r²SCAN, harmonic, at constant volume predicts that DyPtGa2 [Cmcm] has a harmonic heat capacity at 298 K by r2SCAN of 96.0 J/(mol K).

r2SCAN gives titanium(III) nitride (TiN) an E above hull of 0.0 meV/atom, an E_coh per atom of 6.68 eV/atom, an electronic DOS g(E_F) of 0.41 per eV per atom, a Sommerfeld constant without mass enhancement of 1.92 mJ/(mol K²) and a density ρ of 5.42 g cm⁻³. In the lab, TiN (Fm-3m) shows a cohesive energy of 305 kcal/mol, a Sommerfeld coefficient of 2.5 mJ/(mol K²) (low-temperature specific heat) and a density of 5.4 g/cm³ (cubic (fcc)).